Calculated properties

At the r2SCAN level, V2Fe3Pt3 (Pmmm) shows a magnitude of the V spin magnetic moment with spin-orbit coupling of 2.00 μ_B, a magnitude of the Pt spin magnetic moment with spin-orbit coupling of 0.11 μ_B and a total spin magnetic moment with spin-orbit coupling of 3.82 μB per formula unit.
At the r2SCAN+U level, monoclinic TlCuF5 (#15) shows a magnitude of the Cu spin magnetic moment with spin-orbit coupling of 0.81 μ_B.
At the r2SCAN level, tetragonal Ba5Au2Zn (#140) shows a magnitude of the Zn spin magnetic moment with spin-orbit coupling of 0.25 μ_B.
At the r2SCAN level, monoclinic Hg2PuF8 (#5) shows a magnitude of the Pu spin magnetic moment with spin-orbit coupling of 3.36 μ_B and a total spin magnetic moment with spin-orbit coupling of 3.85 μB per formula unit.
At the r2SCAN+U+rVV10 level, monoclinic Cs2Cu3PuCl12 (#12) shows a magnitude of the Cu spin magnetic moment with spin-orbit coupling of 0.53 μ_B, a magnitude of the Pu spin magnetic moment with spin-orbit coupling of 3.68 μ_B and a total spin magnetic moment with spin-orbit coupling of 4.86 μB per formula unit.
At the r2SCAN level, tetragonal TiMnSb (#129) shows a magnitude of the Ti spin magnetic moment with spin-orbit coupling of 1.01 μ_B and a magnitude of the Mn spin magnetic moment with spin-orbit coupling of 3.53 μ_B.
At the r2SCAN level, cubic Ta2VW (#225) shows a magnitude of the V spin magnetic moment with spin-orbit coupling of 1.56 μ_B.
According to r2SCAN+rVV10, Ag2PbCuBr6 (P1) has a magnitude of the Cu spin magnetic moment with spin-orbit coupling of 0.42 μ_B and a total spin magnetic moment with spin-orbit coupling of 0.96 μB per formula unit.
According to r2SCAN+rVV10, monoclinic NpO2I (#11) has a magnitude of the Np spin magnetic moment with spin-orbit coupling of 1.64 μ_B.
According to r2SCAN+U, tetragonal Hg-1212 (#123) has a magnitude of the Cu spin magnetic moment with spin-orbit coupling of 0.56 μ_B.
According to r2SCAN, Sc2CoSn2 (I41/amd) has a magnitude of the Co spin magnetic moment with spin-orbit coupling of 0.98 μ_B and a total spin magnetic moment with spin-orbit coupling of 0.99 μB per formula unit.
According to r2SCAN, orthorhombic Ta2VPt3 (#51) has a magnitude of the V spin magnetic moment with spin-orbit coupling of 1.66 μ_B.
According to r2SCAN+rVV10, monoclinic Cs3PuCl7 (#8) has a magnitude of the Pu spin magnetic moment with spin-orbit coupling of 3.66 μ_B and a total spin magnetic moment with spin-orbit coupling of 3.85 μB per formula unit.
According to r2SCAN+rVV10, monoclinic GdYC2I2 (#8) has a magnitude of the Gd spin magnetic moment with spin-orbit coupling of 6.90 μ_B.
At the r2SCAN level, Li3NpV2S6 (C2/m) shows a magnitude of the Np spin magnetic moment with spin-orbit coupling of 2.85 μ_B and a magnitude of the V spin magnetic moment with spin-orbit coupling of 1.98 μ_B.
According to r2SCAN, tetragonal VNiPt6 (#123) has a magnitude of the V spin magnetic moment with spin-orbit coupling of 1.35 μ_B and a magnitude of the Ni spin magnetic moment with spin-orbit coupling of 1.03 μ_B.
At the r2SCAN level, Na3HfV2S6 (C2/m) shows a magnitude of the V spin magnetic moment with spin-orbit coupling of 2.03 μ_B.
According to r2SCAN, cubic ScHfZn4 (#216) has a magnitude of the Sc spin magnetic moment with spin-orbit coupling of 0.51 μ_B, a magnitude of the Hf spin magnetic moment with spin-orbit coupling of 0.52 μ_B and a total spin magnetic moment with spin-orbit coupling of 1.76 μB per formula unit.
At the r2SCAN level, orthorhombic NiRuPt14 (#38) shows a magnitude of the Ni spin magnetic moment with spin-orbit coupling of 1.12 μ_B and a magnitude of the Ru spin magnetic moment with spin-orbit coupling of 1.65 μ_B.
According to r2SCAN+U+rVV10, monoclinic Tl2Cu2MnBr6 (#12) has a magnitude of the Mn spin magnetic moment with spin-orbit coupling of 4.52 μ_B.
At the r2SCAN level, Rb3AcPu2O9 (P-3m1) shows a magnitude of the Pu spin magnetic moment with spin-orbit coupling of 1.87 μ_B.
At the r2SCAN level, monoclinic Li3Pb2US6 (#12) shows a magnitude of the U spin magnetic moment with spin-orbit coupling of 1.10 μ_B.
According to r2SCAN+rVV10, CmS2Br2 (C2/m) has an abs(ms) on Cm (SOC) of 6.54 μ_B.
According to r2SCAN+U, triclinic NaCrHf2F11 (#2) has a magnitude of the Cr spin magnetic moment with spin-orbit coupling of 3.13 μ_B and a total spin magnetic moment with spin-orbit coupling of 4.00 μB per formula unit.